Simulation summary

r2SCAN run on Mn₃Ge (Pmmn, #59) finished: average Bader volume per Mn atom = 12.3 Å3, average Bader volume per Ge atom = 17.6 Å3